Q: What does r²SCAN+rVV10 give for Be(10-11) on top of TaBO4(100) (remark: this method failed a lab check: work of separation)?
A: The work of separation (WoS) is 1.44 J m-2.